benitoite-type KCaP3O9, conduction electrons
functional: HSE06 + SOC
Seebeck coefficient S at T = 900 K and doping concentration 1e+18 cm⁻³: -557 μV/K
Seebeck coefficient S at T = 900 K and doping concentration 1e+19 cm⁻³: -360 μV/K
Seebeck coefficient S at T = 900 K and doping concentration 1e+20 cm⁻³: -176 μV/K